melt-quenched amorphous Co0.68Si0.2B0.12 by r2SCAN meta-GGA (remark: a learned potential made the glass; some cells are partly ordered) → density 7.63 g/cm³
orthorhombic Rb2VO8P2 (Pnma, orthorhombic) by r2SCAN+U → density 3.19 g/cm³
glassy Ti0.74Nb0.2Pb0.06O2.04 by r2SCAN+rVV10 (remark: a learned potential made the glass) → density 4.49 g/cm³
triclinic Re3AuSe4 (P-1, triclinic) by r2SCAN+rVV10 → density 10.73 g/cm³, energy above competing phases 108 meV/atom, cohesive energy 5.06 eV/atom
orthorhombic TiZnN2 (Pmc21, orthorhombic) by r2SCAN meta-GGA → density 4.92 g/cm³, energy above competing phases 13 meV/atom, cohesive energy 4.98 eV/atom
cubic FeLaO3 (Pm-3m, cubic) by GGA-PBEsol → density 7.314 g/cm³, mean distance to the nearest neighbour 2.060 Å, lattice constant a 3.806 Å, mean distance from the Fe site to its 6 nearest neighbours 1.903 Å; vs lab value: FeLaO3 (orthorhombic perovskite, Pbnm, Pnma): density = 6.705 g/cm³ (powder, XRD Rietveld refinement)
monoclinic ordered Sr0.5Ca0.5O2H (P21/m, monoclinic) by r2SCAN meta-GGA → density 3.17 g/cm³, energy above competing phases 25 meV/atom, cohesive energy 4.51 eV/atom
tetragonal NbVCrN3 (I4mm, tetragonal) by GGA-PBEsol (remark: doubtful) → density 7.091 g/cm³, mean distance to the nearest neighbour 2.005 Å, lattice constant a 2.988 Å, lattice constant c 12.48 Å, mean distance from the V site to its 6 nearest neighbours 2.098 Å
orthorhombic Rh4Mg4La3 (Immm, orthorhombic) by r2SCAN meta-GGA → density 6.47 g/cm³, energy above competing phases 43 meV/atom, cohesive energy 4.23 eV/atom, states at Fermi level 0.42 per eV per atom
orthorhombic RuCeC2 (Amm2, orthorhombic) by r2SCAN meta-GGA → density 7.84 g/cm³, energy above competing phases 47 meV/atom, cohesive energy 6.64 eV/atom, states at Fermi level 0.36 per eV per atom
β-InSe (P63/mmc, hexagonal) by r2SCAN+rVV10 → density 5.44 g/cm³, energy above competing phases -41 meV/atom, cohesive energy 3.33 eV/atom; vs lab value: density = 5.55 g/cm³ (hexagonal)
trigonal SnZnP2 (P-3m1, trigonal) by r2SCAN+rVV10 → density 4.58 g/cm³, energy above competing phases 108 meV/atom, cohesive energy 3.22 eV/atom, states at Fermi level 0.17 per eV per atom; vs lab value: SnZnP2 (chalcopyrite, I-42d): density = 4.527 g/cm³ (X-ray)